Task: estimate the r²SCAN result for PtAuZn4 (C2/m).
Answer: reflectivity for light of wavelength 450 nm 54 %, reflectivity for light of wavelength 550 nm 60 %, reflectivity for light of wavelength 633 nm 72 % and reflectivity for light of wavelength 650 nm 74 %

Q: What does r2SCAN+rVV10 give for PdAsTe4 (P2/m, no. 10)?
A: The reflectivity for light of wavelength 450 nm is 56 %, the reflectivity for light of wavelength 550 nm is 56 %, the reflectivity for light of wavelength 633 nm is 58 % and the reflectivity for light of wavelength 650 nm is 59 %.

Q: What does r²SCAN give for YbPb (P4/mmm, no. 123)?
A: The reflectivity for light of wavelength 450 nm is 51 %, the reflectivity for light of wavelength 550 nm is 55 %, the reflectivity for light of wavelength 633 nm is 65 % and the reflectivity for light of wavelength 650 nm is 67 %.

Q: What does r2SCAN+rVV10 give for Mg2GeBi (R3m, no. 160)?
A: The reflectivity for light of wavelength 450 nm is 49 %, the reflectivity for light of wavelength 550 nm is 39 %, the reflectivity for light of wavelength 633 nm is 39 % and the reflectivity for light of wavelength 650 nm is 38 %.